First-principles data

| compound | symmetry | functional | remark | result |
|---|---|---|---|---|
| monoclinic CaSc2Te4 | P2/m | r2SCAN+SOC | The undoped crystal's own electrons and holes change the coefficient by 10 μV/K or more up to 10¹⁸ per cm³ at 300 K, up to 10¹⁹ at 600 K and up to 10²⁰ at 900 K, and the second set's often at heavier doping and lower temperature too. Those values hang on the gap, and on giving electrons and holes the same relaxation time. r2SCAN usually makes a gap too narrow. HSE06 gives these bands a gap of 0.54 eV | largest principal value of the undoped σ/τ tensor at 300 K 0.044 ×10¹⁸ per Ω m s; largest principal value of the undoped σ/τ tensor at 600 K 0.77 ×10¹⁸ per Ω m s; largest principal value of the undoped σ/τ tensor at 900 K 2.6 ×10¹⁸ per Ω m s; undoped conductivity-to-relaxation-time ratio in the second most conductive principal direction at 300 K 0.037 ×10¹⁸ per Ω m s; undoped conductivity-to-relaxation-time ratio in the second most conductive principal direction at 600 K 0.65 ×10¹⁸ per Ω m s; undoped conductivity-to-relaxation-time ratio in the second most conductive principal direction at 900 K 2.2 ×10¹⁸ per Ω m s |
| HgCd4Te5 | R3m | HSE06+SOC | - | intrinsic σ/τ at 600 K 0.0018 ×10¹⁸ per Ω m s; intrinsic σ/τ at 900 K 0.036 ×10¹⁸ per Ω m s |
| monoclinic Ca2Bi2O2Se3 | C2/m | r2SCAN+SOC | The undoped crystal's own electrons and holes change the coefficient by 10 μV/K or more up to 10¹⁸ per cm³ at 900 K, and the second set's often at heavier doping and lower temperature too. Those values hang on the gap, and on giving electrons and holes the same relaxation time. r2SCAN usually makes a gap too narrow. HSE06 gives these bands a gap of 0.97 eV | intrinsic σ/τ at 600 K 0.0034 ×10¹⁸ per Ω m s; intrinsic σ/τ at 900 K 0.088 ×10¹⁸ per Ω m s |
| orthorhombic Ba2ZnSb2 | Ibam | HSE06+SOC | - | intrinsic electrical conductivity in the a direction divided by the relaxation time at 300 K 1.7e-05 ×10¹⁸ per Ω m s; intrinsic electrical conductivity in the a direction divided by the relaxation time at 600 K 0.016 ×10¹⁸ per Ω m s; intrinsic electrical conductivity in the a direction divided by the relaxation time at 900 K 0.21 ×10¹⁸ per Ω m s; intrinsic electrical conductivity in the b direction divided by the relaxation time at 300 K 3.4e-05 ×10¹⁸ per Ω m s; intrinsic electrical conductivity in the b direction divided by the relaxation time at 600 K 0.025 ×10¹⁸ per Ω m s; intrinsic electrical conductivity in the b direction divided by the relaxation time at 900 K 0.28 ×10¹⁸ per Ω m s |
| Ca4Bi2O | I4/mmm | r2SCAN+SOC | The undoped crystal's own electrons and holes change the coefficient by 10 μV/K or more up to 10¹⁸ per cm³ at 900 K, and the second set's often at heavier doping and lower temperature too. Those values hang on the gap, and on giving electrons and holes the same relaxation time. r2SCAN usually makes a gap too narrow. HSE06 gives these bands a gap of 0.87 eV | intrinsic σ/τ at 300 K 3.2e-06 ×10¹⁸ per Ω m s; intrinsic σ/τ at 600 K 0.0054 ×10¹⁸ per Ω m s; intrinsic σ/τ at 900 K 0.082 ×10¹⁸ per Ω m s |
| orthorhombic Ba5ZrN4F2 | Amm2 | HSE06+SOC | - | intrinsic σ/τ at 900 K 8.3e-05 ×10¹⁸ per Ω m s |
| Hg2Cd3SeS4 | I-4m2 | r2SCAN+SOC | The undoped crystal's own electrons and holes change the coefficient by 10 μV/K or more up to 10¹⁸ per cm³ at 600 K and up to 10¹⁹ at 900 K, and the second set's often at heavier doping and lower temperature too. Those values, of which some even have their sign reversed, hang on the gap, and on giving electrons and holes the same relaxation time. r2SCAN usually makes a gap too narrow | intrinsic σ/τ at 300 K 0.00012 ×10¹⁸ per Ω m s; intrinsic σ/τ at 600 K 0.040 ×10¹⁸ per Ω m s; intrinsic σ/τ at 900 K 0.33 ×10¹⁸ per Ω m s |
| rhombohedral Zr3Al4C6 | R-3m | r2SCAN+SOC | The undoped crystal's own electrons and holes change the coefficient by 10 μV/K or more up to 10²¹ per cm³ at 300 K, up to 10²¹ at 600 K and up to 10²¹ at 900 K, and the second set's often at heavier doping and lower temperature too. Those values hang on the overlap, and on giving electrons and holes the same relaxation time. r2SCAN can close a real gap. HSE06 gives these bands no gap | intrinsic σ/τ at 300 K 130 ×10¹⁸ per Ω m s; intrinsic σ/τ at 600 K 140 ×10¹⁸ per Ω m s; intrinsic σ/τ at 900 K 140 ×10¹⁸ per Ω m s |
| BaCaPb | Pnma | r2SCAN+SOC | The undoped crystal's own electrons and holes change the coefficient by 10 μV/K or more up to 10¹⁹ per cm³ at 600 K and up to 10²⁰ at 900 K, and the second set's often at heavier doping and lower temperature too. Those values, of which some even have their sign reversed, hang on the gap, and on giving electrons and holes the same relaxation time. r2SCAN usually makes a gap too narrow | intrinsic c-axis conductivity normalised by the relaxation time τ at 300 K 0.0024 ×10¹⁸ per Ω m s; intrinsic c-axis conductivity normalised by the relaxation time τ at 600 K 0.13 ×10¹⁸ per Ω m s; intrinsic c-axis conductivity normalised by the relaxation time τ at 900 K 0.54 ×10¹⁸ per Ω m s |
| monoclinic ordered Hg0.5Cd0.5Se | Cm | r2SCAN+SOC | The undoped crystal's own electrons and holes change the coefficient by 10 μV/K or more up to 10¹⁹ per cm³ at 300 K, up to 10¹⁹ at 600 K and up to 10²⁰ at 900 K, and the second set's often at heavier doping and lower temperature too. Those values, of which some even have their sign reversed, hang on the gap, and on giving electrons and holes the same relaxation time. r2SCAN usually makes a gap too narrow. HSE06 gives these bands a gap of 0.54 eV | smallest principal value of intrinsic σ/τ at 300 K 0.17 ×10¹⁸ per Ω m s; smallest principal value of intrinsic σ/τ at 600 K 0.77 ×10¹⁸ per Ω m s; smallest principal value of intrinsic σ/τ at 900 K 1.7 ×10¹⁸ per Ω m s |
| monoclinic HfZr2Ni3PdAs4 | Pm | r2SCAN+SOC | The undoped crystal's own electrons and holes change the coefficient by 10 μV/K or more up to 10²¹ per cm³ at 300 K, up to 10²¹ at 600 K and up to 10²¹ at 900 K, and the second set's often at heavier doping and lower temperature too. Those values, of which some even have their sign reversed, hang on the overlap, and on giving electrons and holes the same relaxation time. r2SCAN can close a real gap. HSE06 gives these bands no gap | largest principal value of the undoped σ/τ tensor at 300 K 29 ×10¹⁸ per Ω m s; largest principal value of the undoped σ/τ tensor at 600 K 32 ×10¹⁸ per Ω m s; largest principal value of the undoped σ/τ tensor at 900 K 36 ×10¹⁸ per Ω m s; undoped conductivity-to-relaxation-time ratio in the second most conductive principal direction at 300 K 25 ×10¹⁸ per Ω m s; undoped conductivity-to-relaxation-time ratio in the second most conductive principal direction at 600 K 27 ×10¹⁸ per Ω m s; undoped conductivity-to-relaxation-time ratio in the second most conductive principal direction at 900 K 29 ×10¹⁸ per Ω m s |
| monoclinic CuTaO3 | C2/m | r2SCAN+SOC | The undoped crystal's own electrons and holes change the coefficient by 10 μV/K or more up to 10¹⁸ per cm³ at 900 K, and the second set's often at heavier doping and lower temperature too. Those values hang on the gap, and on giving electrons and holes the same relaxation time. r2SCAN usually makes a gap too narrow. HSE06 gives these bands a gap of 2.84 eV; The holes are so heavy that they may hop rather than move in bands, which the calculation assumes | largest principal value of the undoped σ/τ tensor at 900 K 0.00035 ×10¹⁸ per Ω m s; undoped conductivity-to-relaxation-time ratio in the second most conductive principal direction at 900 K 0.00013 ×10¹⁸ per Ω m s; smallest principal value of intrinsic σ/τ at 900 K 8.5e-05 ×10¹⁸ per Ω m s |
| monoclinic FeAs4 | C2/m | r2SCAN+SOC | The undoped crystal's own electrons and holes change the coefficient by 10 μV/K or more up to 10¹⁸ per cm³ at 300 K, up to 10¹⁹ at 600 K and up to 10²⁰ at 900 K, and the second set's often at heavier doping and lower temperature too. Those values hang on the gap, and on giving electrons and holes the same relaxation time. r2SCAN usually makes a gap too narrow. HSE06 gives these bands a gap of 0.66 eV | largest principal value of the undoped σ/τ tensor at 300 K 0.060 ×10¹⁸ per Ω m s; largest principal value of the undoped σ/τ tensor at 600 K 1.3 ×10¹⁸ per Ω m s; largest principal value of the undoped σ/τ tensor at 900 K 4.8 ×10¹⁸ per Ω m s; undoped conductivity-to-relaxation-time ratio in the second most conductive principal direction at 300 K 0.023 ×10¹⁸ per Ω m s; undoped conductivity-to-relaxation-time ratio in the second most conductive principal direction at 600 K 0.50 ×10¹⁸ per Ω m s; undoped conductivity-to-relaxation-time ratio in the second most conductive principal direction at 900 K 2.1 ×10¹⁸ per Ω m s |
| orthorhombic BaZnZr2N4 | Cmcm | r2SCAN+SOC | The undoped crystal's own electrons and holes change the coefficient by 10 μV/K or more up to 10¹⁹ per cm³ at 900 K, and the second set's often at heavier doping and lower temperature too. Those values hang on the gap, and on giving electrons and holes the same relaxation time. r2SCAN usually makes a gap too narrow. HSE06 gives these bands a gap of 1.49 eV | intrinsic electrical conductivity in the a direction divided by the relaxation time at 600 K 0.0022 ×10¹⁸ per Ω m s; intrinsic electrical conductivity in the a direction divided by the relaxation time at 900 K 0.076 ×10¹⁸ per Ω m s; intrinsic electrical conductivity in the b direction divided by the relaxation time at 600 K 0.00086 ×10¹⁸ per Ω m s; intrinsic electrical conductivity in the b direction divided by the relaxation time at 900 K 0.027 ×10¹⁸ per Ω m s; intrinsic c-axis conductivity normalised by the relaxation time τ at 600 K 0.00078 ×10¹⁸ per Ω m s; intrinsic c-axis conductivity normalised by the relaxation time τ at 900 K 0.023 ×10¹⁸ per Ω m s |
| hexagonal CaZnPb | P6_3mc | HSE06+SOC | - | intrinsic σ/τ at 300 K 65 ×10¹⁸ per Ω m s; intrinsic σ/τ at 600 K 68 ×10¹⁸ per Ω m s; intrinsic σ/τ at 900 K 72 ×10¹⁸ per Ω m s |
| cubic SrPtGe | P2_13 | HSE06+SOC | - | intrinsic σ/τ at 300 K 150 ×10¹⁸ per Ω m s; intrinsic σ/τ at 600 K 150 ×10¹⁸ per Ω m s; intrinsic σ/τ at 900 K 150 ×10¹⁸ per Ω m s |
| triclinic ZnIn2Se3S | P1 | r2SCAN+SOC | - | largest principal value of the undoped σ/τ tensor at 900 K 0.00047 ×10¹⁸ per Ω m s; undoped conductivity-to-relaxation-time ratio in the second most conductive principal direction at 900 K 0.00043 ×10¹⁸ per Ω m s; smallest principal value of intrinsic σ/τ at 900 K 0.00033 ×10¹⁸ per Ω m s |
| monoclinic SrBiO3 | C2/m | HSE06+SOC | - | largest principal value of the undoped σ/τ tensor at 600 K 0.0010 ×10¹⁸ per Ω m s; largest principal value of the undoped σ/τ tensor at 900 K 0.041 ×10¹⁸ per Ω m s; undoped conductivity-to-relaxation-time ratio in the second most conductive principal direction at 600 K 0.00072 ×10¹⁸ per Ω m s; undoped conductivity-to-relaxation-time ratio in the second most conductive principal direction at 900 K 0.029 ×10¹⁸ per Ω m s; smallest principal value of intrinsic σ/τ at 600 K 0.00043 ×10¹⁸ per Ω m s; smallest principal value of intrinsic σ/τ at 900 K 0.019 ×10¹⁸ per Ω m s |
| tetragonal ordered Cd0.5Zn0.5SnSb2 | I-4 | r2SCAN+SOC | The undoped crystal's own electrons and holes change the coefficient by 10 μV/K or more up to 10¹⁹ per cm³ at 300 K, up to 10¹⁹ at 600 K and up to 10²⁰ at 900 K, and the second set's often at heavier doping and lower temperature too. Those values, of which some even have their sign reversed, hang on the gap, and on giving electrons and holes the same relaxation time. r2SCAN usually makes a gap too narrow | intrinsic electrical conductivity in the a direction divided by the relaxation time at 300 K 0.39 ×10¹⁸ per Ω m s; intrinsic electrical conductivity in the a direction divided by the relaxation time at 600 K 1.5 ×10¹⁸ per Ω m s; intrinsic electrical conductivity in the a direction divided by the relaxation time at 900 K 3.6 ×10¹⁸ per Ω m s; intrinsic c-axis conductivity normalised by the relaxation time τ at 300 K 0.36 ×10¹⁸ per Ω m s; intrinsic c-axis conductivity normalised by the relaxation time τ at 600 K 1.4 ×10¹⁸ per Ω m s; intrinsic c-axis conductivity normalised by the relaxation time τ at 900 K 3.2 ×10¹⁸ per Ω m s |
| kesterite AgCuZnSnSe4 | - | r2SCAN+SOC | The undoped crystal's own electrons and holes change the coefficient by 10 μV/K or more up to 10¹⁸ per cm³ at 300 K, up to 10¹⁹ at 600 K and up to 10²⁰ at 900 K, and the second set's often at heavier doping and lower temperature too. Those values, of which some even have their sign reversed, hang on the gap, and on giving electrons and holes the same relaxation time. r2SCAN usually makes a gap too narrow. HSE06 gives these bands a gap of 0.75 eV | intrinsic electrical conductivity in the a direction divided by the relaxation time at 300 K 0.12 ×10¹⁸ per Ω m s; intrinsic electrical conductivity in the a direction divided by the relaxation time at 600 K 0.76 ×10¹⁸ per Ω m s; intrinsic electrical conductivity in the a direction divided by the relaxation time at 900 K 1.9 ×10¹⁸ per Ω m s; intrinsic c-axis conductivity normalised by the relaxation time τ at 300 K 0.14 ×10¹⁸ per Ω m s; intrinsic c-axis conductivity normalised by the relaxation time τ at 600 K 0.81 ×10¹⁸ per Ω m s; intrinsic c-axis conductivity normalised by the relaxation time τ at 900 K 1.9 ×10¹⁸ per Ω m s |
| triclinic AsS2 | P-1 | r2SCAN+SOC | - | intrinsic σ/τ at 900 K 0.00055 ×10¹⁸ per Ω m s |
| hexagonal SmH3 | P-3c1 | r2SCAN+SOC | The undoped crystal's own electrons and holes change the coefficient by 10 μV/K or more up to 10¹⁸ per cm³ at 300 K, up to 10¹⁹ at 600 K and up to 10¹⁹ at 900 K, and the second set's often at heavier doping and lower temperature too. Those values hang on the gap, and on giving electrons and holes the same relaxation time. r2SCAN usually makes a gap too narrow. In the DFT code and without spin-orbit coupling, HSE06 gives these bands a gap of 0.43 eV | intrinsic σ/τ at 300 K 0.053 ×10¹⁸ per Ω m s; intrinsic σ/τ at 600 K 0.57 ×10¹⁸ per Ω m s; intrinsic σ/τ at 900 K 1.6 ×10¹⁸ per Ω m s |
| monoclinic La2N2S | C2/c | r2SCAN+SOC | The undoped crystal's own electrons and holes change the coefficient by 10 μV/K or more up to 10¹⁹ per cm³ at 900 K, and the second set's often at heavier doping and lower temperature too. Those values hang on the gap, and on giving electrons and holes the same relaxation time. r2SCAN usually makes a gap too narrow. HSE06 gives these bands a gap of 1.26 eV | largest principal value of the undoped σ/τ tensor at 600 K 0.0074 ×10¹⁸ per Ω m s; largest principal value of the undoped σ/τ tensor at 900 K 0.23 ×10¹⁸ per Ω m s; undoped conductivity-to-relaxation-time ratio in the second most conductive principal direction at 600 K 0.0039 ×10¹⁸ per Ω m s; undoped conductivity-to-relaxation-time ratio in the second most conductive principal direction at 900 K 0.10 ×10¹⁸ per Ω m s; smallest principal value of intrinsic σ/τ at 600 K 0.0022 ×10¹⁸ per Ω m s; smallest principal value of intrinsic σ/τ at 900 K 0.057 ×10¹⁸ per Ω m s |
| orthorhombic HfTi2N4 | Cmcm | HSE06+SOC | - | intrinsic electrical conductivity in the a direction divided by the relaxation time at 300 K 7.1 ×10¹⁸ per Ω m s; intrinsic electrical conductivity in the a direction divided by the relaxation time at 600 K 9.5 ×10¹⁸ per Ω m s; intrinsic electrical conductivity in the a direction divided by the relaxation time at 900 K 13 ×10¹⁸ per Ω m s; intrinsic electrical conductivity in the b direction divided by the relaxation time at 300 K 3.7 ×10¹⁸ per Ω m s; intrinsic electrical conductivity in the b direction divided by the relaxation time at 600 K 5.2 ×10¹⁸ per Ω m s; intrinsic electrical conductivity in the b direction divided by the relaxation time at 900 K 7.1 ×10¹⁸ per Ω m s |